HgSbP (No. 8), -1.6% uniaxial strain along [010] | r2SCAN+D3(BJ) | lowest optical phonon frequency at Γ (imaginary shown as negative): 24.32 cm-1
CaZrTeO6 (No. 149) | PBEsol | lowest optical phonon frequency at Γ (imaginary shown as negative): 77.57 cm-1 | average ε∞: 3.888 | orientation-averaged phonon thermal conductivity at room temperature: 4.904 W/mK | basal-plane (⊥ c) lattice thermal conductivity at room temperature: 5.785 W/mK | κL along the c axis at room temperature: 3.143 W/mK | orientation-averaged phonon thermal conductivity at room temperature for isotopically pure material: 4.955 W/mK
GaAlS2Se (No. 8), +1% biaxial strain in the (100) plane | PET-OMAD-S (machine-learned potential) | lowest optical phonon frequency at Γ (imaginary shown as negative): 79.84 cm-1
Mg2CdZnSe4 (No. 8), +1.6% biaxial strain in the (001) plane | r2SCAN | lowest optical phonon frequency at Γ (imaginary shown as negative): 46.64 cm-1 | average ε∞: 5.197 | directionally averaged long-wavelength refractive index: 2.280
TiRh2 (No. 65), +0.5% biaxial strain in the (001) plane | HSE06 | lowest optical phonon frequency at Γ (imaginary shown as negative): 95.67 cm-1
FeCo2Sn4 (No. 139) | PBEsol | lowest optical phonon frequency at Γ (imaginary shown as negative): -39.92 cm-1
Pb2SnSTe2 (No. 156), at 6 GPa | LDA | lowest optical phonon frequency at Γ (imaginary shown as negative): 62.42 cm-1
AgIn2AsS2 (I-4m2), at 4 GPa | LDA | lowest optical phonon frequency at Γ (imaginary shown as negative): 24.21 cm-1
VCo2Zn (No. 123) | r2SCAN | lowest optical phonon frequency at Γ (imaginary shown as negative): 180.0 cm-1
TiMo3S4Te4 (P3m1) | rVV10 | lowest optical phonon frequency at Γ (imaginary shown as negative): 14.31 cm-1
W2ZnS4 (No. 227) | PBEsol | lowest optical phonon frequency at Γ (imaginary shown as negative): -301.2 cm-1
Mg3Y6Al2In (No. 71), +3% shear strain between [010] and [001] | PBEsol | lowest optical phonon frequency at Γ (imaginary shown as negative): 49.88 cm-1
La5Si (No. 65) | PET-OMat-S (machine-learned potential) | lowest optical phonon frequency at Γ (imaginary shown as negative): 41.56 cm-1
Nb2W3Mo4 (P-3m1) | r2SCAN | lowest optical phonon frequency at Γ (imaginary shown as negative): 118.8 cm-1
AgZn2InS4 (No. 121) | PBEsol | lowest optical phonon frequency at Γ (imaginary shown as negative): 56.50 cm-1
low-pressure magnesium boronitride | r2SCAN | lowest optical phonon frequency at Γ (imaginary shown as negative): 52.69 cm-1 | average ε∞: 3.836 | directionally averaged long-wavelength refractive index: 1.958
Ba2CdH6 (Fm-3m) | r2SCAN | lowest optical phonon frequency at Γ (imaginary shown as negative): 92.21 cm-1 | average ε∞: 5.013 | directionally averaged long-wavelength refractive index: 2.239 | birefringence n∥ − n⊥ relative to the optic axis: 0.000
BaHfP2O8 (P-3m1), +1.5% biaxial strain in the (0001) plane | r2SCAN | lowest optical phonon frequency at Γ (imaginary shown as negative): 38.47 cm-1 | average ε∞: 2.850 | directionally averaged long-wavelength refractive index: 1.688 | birefringence n∥ − n⊥ relative to the optic axis: -0.015
NbCoNiAl (No. 216), at 3 GPa | HSE06 (remark: doubtful) | lowest optical phonon frequency at Γ (imaginary shown as negative): 200.5 cm-1
Pt3Ni2Au (P4/mmm), at 10 GPa | SevenNet-0 (machine-learned potential) | lowest optical phonon frequency at Γ (imaginary shown as negative): 44.42 cm-1
Pb3SnSeTe3 (P4/mmm) | optB88-vdW | lowest optical phonon frequency at Γ (imaginary shown as negative): -54.14 cm-1
Hf2Ir6C (No. 225) | PBEsol | lowest optical phonon frequency at Γ (imaginary shown as negative): 98.31 cm-1 | electron-phonon coupling strength λ: 0.256 | 300 K electron mean free path: 7.942 nm
AlPd2Cu (No. 225) | HSE06 | lowest optical phonon frequency at Γ (imaginary shown as negative): 145.2 cm-1
dinickel orthosilicate (No. 227), +1.6% biaxial strain in the (110) plane, other dimensions held | Hartree-Fock | lowest optical phonon frequency at Γ (imaginary shown as negative): 146.9 cm-1
Sc2Co3Ga (No. 166), +1% uniaxial strain along [1-100], other dimensions held | PET-OMat-S (machine-learned potential) | lowest optical phonon frequency at Γ (imaginary shown as negative): 93.92 cm-1
L12 TiRh3 | PET-OMAD-S (machine-learned potential) | lowest optical phonon frequency at Γ (imaginary shown as negative): 168.8 cm-1
C4H5BrN2O (No. 2), at 1 GPa | rVV10 | lowest optical phonon frequency at Γ (imaginary shown as negative): 40.52 cm-1
CoNiP (No. 129) | HSE06 | lowest optical phonon frequency at Γ (imaginary shown as negative): 89.96 cm-1
LuAgSSe (No. 166), -3% biaxial strain in the (11-20) plane | PBEsol | lowest optical phonon frequency at Γ (imaginary shown as negative): 48.99 cm-1 | average ε∞: 9.340 | directionally averaged long-wavelength refractive index: 3.056
Zn3CdSSe2Te (No. 1), -0.8% uniaxial strain along [001] | r2SCAN | lowest optical phonon frequency at Γ (imaginary shown as negative): 59.45 cm-1 | average ε∞: 6.617 | directionally averaged long-wavelength refractive index: 2.572
LaPtSb (No. 109) | PBEsol | lowest optical phonon frequency at Γ (imaginary shown as negative): 18.57 cm-1
15R-SiC (R3m), -0.8% uniaxial strain along [11-20] | SevenNet-l3i5 (machine-learned potential) | lowest optical phonon frequency at Γ (imaginary shown as negative): 141.1 cm-1